{"formula": "NaMn2SbS", "sg": "#99", "xc": "r²SCAN", "crystal density [g/cm³]": 3.80, "formation energy with respect to competing phases [meV per atom]": 31, "crystal binding energy relative to isolated atoms [eV per atom]": 3.33}
{"formula": "Cs4KLiFe2F12", "sg": "#166", "xc": "r²SCAN+U", "crystal density [g/cm³]": 4.25, "formation energy with respect to competing phases [meV per atom]": -3}
{"formula": "TiS", "sg": "#194", "xc": "r²SCAN+rVV10", "crystal density [g/cm³]": 4.52, "formation energy with respect to competing phases [meV per atom]": 66, "crystal binding energy relative to isolated atoms [eV per atom]": 5.63, "electronic density of states at the Fermi level N(E_F) [per eV per atom]": 0.69, "observed": "density 4.46 g/cm³ (hexagonal, theoretical density)"}
{"formula": "double perovskite BaYCo2O5", "sg": "#51", "xc": "r²SCAN", "crystal density [g/cm³]": 6.25, "crystal binding energy relative to isolated atoms [eV per atom]": 5.67}
{"formula": "Li3Ni3SnGe", "sg": "#160", "xc": "r²SCAN", "crystal density [g/cm³]": 6.44, "formation energy with respect to competing phases [meV per atom]": 25, "crystal binding energy relative to isolated atoms [eV per atom]": 3.54, "electronic density of states at the Fermi level N(E_F) [per eV per atom]": 0.38}
{"formula": "Li2SnCl6", "sg": "#163", "xc": "r²SCAN", "crystal density [g/cm³]": 2.86, "formation energy with respect to competing phases [meV per atom]": 16, "crystal binding energy relative to isolated atoms [eV per atom]": 3.13}
{"formula": "Rh3Te4", "sg": "C2/m", "xc": "optB86b-vdW", "crystal density [g/cm³]": 8.82, "electronic density of states at the Fermi level N(E_F) [per eV per atom]": 0.546}
{"formula": "ordered Zn0.25Cd0.75Se", "sg": "#8", "xc": "GGA-PBEsol", "crystal density [g/cm³]": 5.586, "average nearest-neighbor distance [angstrom]": 2.541, "a-axis length [angstrom]": 15.64, "cell length b [angstrom]": 4.215, "cell parameter along the c axis [angstrom]": 7.319, "β (conventional cell) [°]": 117.7}
{"formula": "FeS2O7", "sg": "C2", "xc": "r²SCAN+U", "crystal density [g/cm³]": 3.07}
{"formula": "rock-salt BaS", "sg": "Fm-3m", "xc": "vdW-DF-cx", "crystal density [g/cm³]": 4.41, "formation energy with respect to competing phases [meV per atom]": -296, "observed": "density 4.25 g/cm³ (given as specific gravity)"}
{"formula": "Na2TaIrSb2", "sg": "P-4m2", "xc": "r²SCAN+rVV10", "crystal density [g/cm³]": 8.19, "formation energy with respect to competing phases [meV per atom]": 260, "crystal binding energy relative to isolated atoms [eV per atom]": 4.24, "electronic density of states at the Fermi level N(E_F) [per eV per atom]": 0.48}
{"formula": "Eu2Pd2Cd", "sg": "#71", "xc": "r²SCAN", "crystal density [g/cm³]": 8.74, "formation energy with respect to competing phases [meV per atom]": -1, "crystal binding energy relative to isolated atoms [eV per atom]": 3.40, "electronic density of states at the Fermi level N(E_F) [per eV per atom]": 0.68}
{"formula": "SrMn2As2", "sg": "P-3m1", "xc": "r²SCAN", "crystal density [g/cm³]": 4.97, "formation energy with respect to competing phases [meV per atom]": -136, "crystal binding energy relative to isolated atoms [eV per atom]": 3.73}
{"formula": "LiRh2B2", "sg": "Fddd", "xc": "r²SCAN", "crystal density [g/cm³]": 5.79, "formation energy with respect to competing phases [meV per atom]": 127, "crystal binding energy relative to isolated atoms [eV per atom]": 5.30, "electronic density of states at the Fermi level N(E_F) [per eV per atom]": 0.18}
{"formula": "SbCl5·H2O", "sg": "#1", "xc": "optB86b-vdW", "crystal density [g/cm³]": 2.58, "formation energy with respect to competing phases [meV per atom]": 96}
{"formula": "Th3CuAl5", "sg": "#189", "xc": "r²SCAN", "crystal density [g/cm³]": 7.18, "formation energy with respect to competing phases [meV per atom]": 19, "crystal binding energy relative to isolated atoms [eV per atom]": 4.86, "electronic density of states at the Fermi level N(E_F) [per eV per atom]": 0.58}